When Pd2PtCu2 (No. 6) is calculated with GGA-PBEsol, the average bond length from Pt to its 12 closest atoms is 2.721 Å and the average bond length from Pd to its 12 closest atoms is 2.707 Å.

When Nb2Pd3Pt3 (No. 21) is calculated with r²SCAN, the average bond length from Pt to its 12 closest atoms is 2.798 Å.